Formula  Symmetry  Case  Functional  Remark  Result
La4Y3Mg  P4/mmm  -  DFT (r2SCAN)  -  La 5d projected DOS at the Fermi level (states/eV per La atom) 1.02; La 4f projected DOS at the Fermi level (states/eV per La atom) 0.093; Y 4d projected DOS at the Fermi level (states/eV per Y atom) 0.66
Ag2Te4O11  No. 2  -  DFT (r2SCAN)  -  elastic stiffness constant C11 226 GPa; elastic stiffness constant C12 76.7 GPa; elastic stiffness constant C13 34.8 GPa; elastic stiffness constant C22 205 GPa; elastic stiffness constant C23 31.5 GPa; elastic stiffness constant C33 146 GPa
Ba5ScSe6  C2/m  -  r2SCAN+rVV10  -  electronic DOS at the Fermi energy 0.27 per eV per atom
Hf2VS2Se4  Cm  -1% biaxial strain in the (001) plane  HSE06+D3(BJ)  -  magnetic moment per atom 0.15 Bohr magnetons per atom
lanthanum neptunium oxide (La2NpO6)  No. 12  -  r2SCAN+U  -  energy above the convex hull 28 meV/atom; crystallographic density D_x 7.82 g/cc
4H-silicon carbide  No. 186  antisite Si on the C sublattice complexed with an O interstitial  hybrid DFT (HSE06)  the host may rearrange around Si_C–O_i(+4); Si_C–O_i(+4) may not be converged  metastable (4+/3+) thermodynamic transition level above the valence band edge 0.43 eV; metastable (4+/3+) thermodynamic transition level below the conduction band edge 2.71 eV
Ca2MgMn2O8·2H2O  No. 2  -  r2SCAN+U  -  minimum O–H interatomic distance 1.00 Å; minimum Mn–O interatomic distance 1.65 Å; minimum Mg–O interatomic distance 2.02 Å; minimum Ca–O interatomic distance 2.34 Å
niobium disulphide (NbS2)  No. 166  under uniaxial strain of +4.5% in the [1-100] direction  r2SCAN+D3(BJ)  -  electronic DOS in a window of about ±0.2 eV centered on the Fermi energy 0.624 states/eV per atom; average Fermi velocity 4.313 10⁵ m/s; elastic strain energy 17.05 meV/atom; uniaxial stress (tension positive) 6.092 GPa
CuPd(110) on TiO2(101) (anatase type)  -  -  r2SCAN+rVV10 with HSE06 band edges  -  Φ_Bn 0.29 eV
Hf3O3N2  Cmcm  N vacancy  r2SCAN with HSE06 band edges  further charges may be stable  luminescence band width at 300 K for capture of an electron by the defect with charge +2 0.54 eV
tin titanium oxide (SnTiO3)  No. 11  +2.4% (010) biaxial strain, out-of-plane dimension fixed  r2SCAN+rVV10  -  theoretical smallest valence-to-conduction band gap at the same k-point 2.499 eV
amorphous Si63Al37 oxynitride with 24% N  -  -  r2SCAN+rVV10  a learned potential made the glass  average Born effective charge of Al 2.71 e; average Born effective charge of N -2.09 e; average Born effective charge of O -1.78 e; average Born effective charge of Si 3.17 e
intermetallic MoNi12Al3  No. 123  -  DFT (r2SCAN)  -  electric field gradient (EFG) V_zz at molybdenum nuclei 3.61 ×10²¹ V/m²; quadrupole asymmetry parameter for molybdenum 0.00; absolute value of eQV_zz/h at the molybdenum nucleus 1.92 MHz; highest Mo NQR frequency 0.576 MHz
zirconium tin selenide (Zr3Sn2Se8)  No. 12  Pr-on-Sn substitution  hybrid DFT (HSE06)  4f levels left out  (+/0) thermodynamic transition level above the valence band edge 0.90 eV; (+/0) thermodynamic transition level below the conduction band edge 0.00 eV
PdCuZn3  Pnma  -  DFT (r2SCAN)  -  interband ε_2 at 0.5 eV 82; interband ε_2 at 0.75 eV 28; interband ε_2 at 1 eV 24; interband ε_2 at 1.25 eV 14; interband ε_2 at 1.5 eV 8.3; interband ε_2 at 2 eV 4.8
C6ON4  P21/c  -  r2SCAN+rVV10  -  CBM effective mass 3.70 m₀
intermetallic InSn5  No. 2  -  DFT (r2SCAN)  -  average partial charge on indium by Bader partitioning 0.13 e; average partial charge on tin by Bader partitioning -0.03 e
intermetallic Sr2Pd3ZnAl4  No. 115  -  DFT (r2SCAN)  -  energy width ΔE of the hyperbolic window 0.00 eV; ⟨ε_2^inter⟩ (800–2500 nm) 41
ScNi5As  P4/mmm  -  DFT (r2SCAN)  -  4p-projected electron count per As site in the occupied bands 3.9; occupied As 4p band center relative to the Fermi level -5.41 eV
Ba2La2ZnW2O12  R-3  -  DFT (r2SCAN)  -  mean atomic volume 13.5 A^3/atom
C16H10CuF6N2O2  No. 2  -  r2SCAN+rVV10  -  formation energy -0.47 eV atom⁻¹
intermetallic Zr3Rh2IrAl3  No. 189  -  DFT (r2SCAN)  -  reflectance at 450 nm 52 %; reflectance at 550 nm 52 %; reflectance at 633 nm 56 %; reflectance at 650 nm 57 %
potassium magnesium sulfide (K6MgS4)  No. 186  -  r2SCAN+rVV10  -  electron DOS effective mass 0.46 m₀; N_c at 300 K 7.8e+18 cm⁻³; E_CB2 − E_CB1 1.23 eV; m_h 5.4 m₀; m*_DOS,h 7.3 m₀; N_v at 300 K 4.9e+20 cm⁻³
MgCdS2  P3m1  -  DFT (r2SCAN)  signs depend on the cell's orientation  ionic contribution to the Pockels coefficient r22 0.79 pm/V; ionic contribution to the Pockels coefficient r13 -0.33 pm/V; ionic contribution to the Pockels coefficient r33 -0.30 pm/V; ionic contribution to the Pockels coefficient r51 -0.23 pm/V